We ran r²SCAN on TiGa3 on 6H-SiC(0001) and found that its interface energy is 1.58 J/m2.

We ran r2SCAN with HSE06 band edges on interstitial H in Ti(SeO3)2 (P21/c) and found that its free-to-bound emission linewidth at 300 K (hole capture in charge state 0) is 0.64 eV.

When CdZn5S6 (R3, no. 146) (uniaxial strain ε = +1.5% along [11-20]) is calculated with PET-OMat-S+D3(BJ) (machine-learned potential), the elastic strain energy is 1.179 meV/atom and the uniaxial normal stress (compression negative) is 1.223 GPa.

When BaCuCrS3 (P21/m, no. 11) is calculated with r²SCAN, the bulk modulus B_0 is 63 GPa.

We ran r2SCAN+rVV10 with HSE06 band edges on a magnesium-on-indium antisite defect (Mg_In) in AgMg2InSe4 (Cm, no. 8) (remark: further charges may be stable) and found that its unpaired-spin count for q = 0 is 1 and its unpaired-spin count for q = -1 is 0.00.

We ran r2SCAN+U on MgTi8O16 (P1) and found that its shear modulus is 62.3 GPa, its modulus of elasticity is 166 GPa, its Poisson's ratio (μ) is 0.33, its mass density is 3.99 g/cm^3, its incompressibility K is 164 GPa and its elastic anisotropy (universal index) is 1.1.

When hole-type charge carriers in SrLa2O4 (Fd-3m, no. 227) is calculated with HSE06 + spin-orbit coupling, the max. power factor/τ (T = 300 K) is 19 ×10¹⁰ W/(m K² s), the max. power factor/τ (T = 600 K) is 20 ×10¹⁰ W/(m K² s) and the max. power factor/τ (T = 900 K) is 19 ×10¹⁰ W/(m K² s).

When U2N3H (C2/m) is calculated with r²SCAN, the enthalpy of formation is -1.4 eV per atom.

When a selenium monovacancy (V_Se) in CdZnSe2 (P-4m2, no. 115) (growth conditions giving the lowest defect formation energy) is calculated with r2SCAN+rVV10 with HSE06 band edges (remark: further charges may be stable), the defect formation enthalpy with the Fermi energy at midgap is 1.48 eV.

We ran r²SCAN on Rb2Al2Sb2O7 (P-3m1) (at 600 K) and found that its median phonon mean free path for heat conduction is 8.9 nm, its median v_g (heat carriers) is 2.4 km/s and its median τ of heat-carrying phonons is 3.7 ps.

When the thorium self-interstitial (Th_i) in β-ThCl4 is calculated with r2SCAN+rVV10 with HSE06 band edges (remark: From another starting structure this defect rearranged the whole cell, so a lower form exists, its energies are upper limits, and its levels may be wrong), the trap level E_t − E_v (0/+) is 4.30 eV, the trap depth E_c − E_t (0/+) is 1.02 eV, the trap level E_t − E_v (-/0) is 4.62 eV, the trap depth E_c − E_t (-/0) is 0.69 eV, the trap level E_t − E_v (2-/-) is 4.93 eV and the trap depth E_c − E_t (2-/-) is 0.38 eV.

When YPd2Al (P63/mmc, no. 194) (at 9 gigapascals) is calculated with HSE06, the softest optical mode frequency at q = 0 (negative if unstable) is 82.91 cm-1.

When a neutral O interstitial in YCuAl2 (C2/m) (36-atom cell, from the pure elements) is calculated with GGA-PBEsol, the defect formation energy is -3.6 eV.

When a neutral copper monovacancy (V_Cu) in tetragonal SrCuO2 (Cu-rich chemical potentials) is calculated with r²SCAN, the defect formation energy is 1.6 eV.

When ScHfZr4Ge4 (P4/m, no. 83) is calculated with r²SCAN, the shear modulus is 85.1 GPa, the modulus of elasticity is 208 GPa, the Poisson's ratio (μ) is 0.22, the mass density is 7.52 g/cm^3, the incompressibility K is 126 GPa and the elastic anisotropy (universal index) is 0.18.

We ran r2SCAN with HSE06 band edges on a fluorine dopant on a selenium site (F_Se) in zinc-blende ZnSe (F-43m, no. 216) and found that its trap level E_t − E_v (-/+) is 1.97 eV and its trap depth E_c − E_t (-/+) is 0.45 eV.

We ran r²SCAN on W4MoCr (P4/mmm, no. 123) and found that its Cr quadrupolar coupling magnitude is 3.89 MHz and its highest pure quadrupole resonance frequency of chromium is 1.95 MHz.

We ran r²SCAN on Sc3Zr13 (Amm2) and found that its orbital-resolved DOS at E_F for Sc 3d (eV⁻¹ per Sc atom) is 0.55 and its orbital-resolved DOS at E_F for Zr 4d (eV⁻¹ per Zr atom) is 0.66.

When amorphous In41Si24Ga22Sn13 oxide is calculated with r2SCAN+rVV10 (remark: a learned potential made the glass), the harmonic specific heat at 500 K is 0.519 J/(g K) and the harmonic specific heat at 600 K is 0.540 J/(g K).

We ran r²SCAN on Sn3GeC4 (Amm2, no. 38) and found that its highest zone-center phonon frequency of the computed cell is 729.6 cm-1 and its mixing energy relative to GeC and SnC in the P42/mnm structure is 47.89 meV/atom.

When RbHfH2Cl8 (P-1) is calculated with r2SCAN+rVV10, the hole mass m_h along the layers is 8.7 m0, the m*_DOS,h is 7.4 m0, the effective valence band density of states (300 K) is 5.1e+20 cm^-3, the valence-band separation E_v1 − E_v2 within the VBM spin channel is 0.09 eV and the separation of the valence-band edges of the two spin channels is 0.10 eV.

We ran r2SCAN+rVV10 with HSE06 band edges on Cl on S's site in PdGeS3 (C2/m) (site 4i at 0.13 0 0.97, in the growth that favours it most) and found that its charge-state +1 formation energy (E_F at the VB maximum) is -0.13 eV, its charge-state 0 formation energy (E_F at the VB maximum) is 1.64 eV, its charge-state -1 formation energy (E_F at the VB maximum) is 3.41 eV and its charge-state -2 formation energy (E_F at the VB maximum) is 6.31 eV.

We ran r2SCAN+rVV10 on Na3Ba3BiAs2 (P-62m, no. 189) and found that its electron density-of-states effective mass is 0.34 m0, its 300 K effective density of conduction-band states N_C is 4.9e+18 cm^-3, its energy separation to the next conduction band is 0.17 eV, its effective mass of holes is 0.56 m0, its m*_DOS,h is 0.63 m0 and its effective valence band density of states (300 K) is 1.3e+19 cm^-3.

When RbSn2Cl5 (I4/mcm) is calculated with r2SCAN+rVV10 and r2SCAN, the most intense Raman peak is 119 cm-1, the area % of the strongest Raman peak is 37, the Raman scattering efficiency of the most intense mode is 520 ×10⁻⁹ per cm per sr, the total Raman scattering efficiency is 1400 ×10⁻⁹ per cm per sr and the directionally averaged high-frequency permittivity is 3.92.